DFT results

Within r2SCAN+U, CoBe₂Cl₆ (C2/c) is found to have a cell volume (36 atoms) of 824.8 Å³ and a volume per atom of 22.91 Å³.

Within BLYP, KBO₂ (R3̄c) is found to have a unit-cell volume (hexagonal axes, 72 atoms) of 1117 Å³.

CuTi (P4/mmm) was studied in EAM (force field), where its unit-cell volume equals 29.38 Å³, its number of atoms in the cell equals 2 and its volume per atom equals 14.69 Å³.

Within r2SCAN, TiMn₂Te₄ (Pnma) is found to have a cell volume V of 735.0 Å³ and a number of formula units Z of 4.

Cu2MnGeS4 (Pmn21) was studied in r2SCAN+rVV10, where its cell volume equals 300.5 Å³ and its number of formula units Z equals 2.

antifluorite Ir₂P was studied in r2SCAN, where its unit cell volume equals 171.6 Å³ and its number of atoms in the cell equals 12.

NbTa₂Ti₂C₅ (R3m) was studied in r2SCAN, where its unit cell volume (hexagonal axes) equals 323.4 Å³ and its number of formula units Z equals 3.

Within r2SCAN+rVV10, AlBN₂ (Pmm2) is found to have a unit cell volume (Z = 2) of 85.91 Å³.

Within rev-vdW-DF2, Sn₂ZrS₂Se₄ (P3m1) is found to have a volume of the conventional unit cell of 222.8 Å³ and a number of formula units Z of 1.

Within rev-vdW-DF2, BN (P6̄m2) is found to have a cell volume (Z = 2) of 35.63 Å³ and a volume per atom of 8.907 Å³.

Al₄In₃Sb₇ (R3m) was studied in PET-OMat-S (machine-learned potential), where its unit cell volume (hexagonal axes, 42 atoms) equals 1378 Å³.

Ba₂SH₂ (I4/mmm) was studied in vdW-DF3-opt2, where its unit cell volume equals 224.2 Å³ and its number of atoms in the cell equals 10.

Within r2SCAN+rVV10, C8H18Cu3N12O6S2 (P-1) is found to have a conventional cell volume of 529.2 Å³ and a number of atoms in the cell of 49.

half-Heusler ZrCoSb (F-43m) was studied in OFR2, where its cell volume V equals 220.7 Å³, its number of formula units Z equals 4 and its volume per atom equals 18.39 Å³.

Within r2SCAN0, BeF₂ (C2/c) is found to have a volume of the conventional unit cell of 600.0 Å³ and a number of formula units Z of 16.

antifluorite Be₂Si was studied in r2SCAN, where its volume of the conventional unit cell (12 atoms) equals 147.7 Å³.

Within HSE06+D3, K₃CaHP₂O₈ (Cm) is found to have a unit cell volume of 406.2 Å³ and a number of formula units Z of 2.

Within r2SCAN, V₃NbO₁₀ (P1) is found to have a unit cell volume (14 atoms) of 177.0 Å³.

Hf₄N₃ (Fmmm) was studied in PBE, where its volume of the unit cell equals 373.2 Å³ and its number of atoms in the cell equals 28.

ZrTaC2 (R-3m) was studied in PBE, where its unit cell volume (hexagonal axes) equals 144.6 Å³ and its number of atoms in the cell equals 12.

Within LDA, BiSnAu (R3̄m) (remark: doubtful: it relaxed to a cell whose proportions differ from the given one's by over 8%) is found to have a unit cell volume (hexagonal axes) of 469.1 Å³ and a number of atoms in the cell of 18.

Within PBEsol, beta-GaCo is found to have a conventional cell volume (2 atoms) of 22.90 Å³.

Within r2SCAN, PdCuAgO₂ (P1) is found to have a unit-cell volume of 258.6 Å³ and a number of atoms in the cell of 20.

Within r2SCAN+rVV10, BiNd₂ (I4/mmm) is found to have a unit-cell volume (12 atoms) of 380.0 Å³.

Within r2SCAN, Ag₂Ca (Imma) is found to have a cell volume of 276.4 Å³ and a number of atoms in the cell of 12.

Within PBE, SnV₃O₈ (Immm) is found to have a unit cell volume (24 atoms) of 255.7 Å³ and a volume per atom of 10.65 Å³.

Sn₂ScLiO₆ (R3) was studied in PBEsol, where its unit cell volume (hexagonal axes, 30 atoms) equals 344.2 Å³.

Within r2SCAN+U, brownmillerite Co₂Sr₂O₅ (Pnma) is found to have a cell volume V (36 atoms) of 479.5 Å³.

SnTiS₃Se (Cm) was studied in r2SCAN+D3(BJ), where its volume of the conventional unit cell (Z = 2) equals 267.6 Å³ and its volume per atom equals 22.30 Å³.

Ce3FeInS7 (P63) was studied in r2SCAN, where its unit cell volume (Z = 2) equals 554.6 Å³ and its volume per atom equals 23.11 Å³.

Ni₃Pt₄Fe (P4mm) was studied in EAM (force field), where its unit cell volume (8 atoms) equals 101.4 Å³.

AgZr₂ (P4/nmm) was studied in r2SCAN, where its unit cell volume (6 atoms) equals 126.8 Å³.